Computed values

MoO3 (Cmcm), electrons by HSE06 with spin–orbit coupling → maximum PF/τ at 300 K 25 ×10¹⁰ W/(m K² s), maximum PF/τ at 600 K 53 ×10¹⁰ W/(m K² s), maximum PF/τ at 900 K 79 ×10¹⁰ W/(m K² s)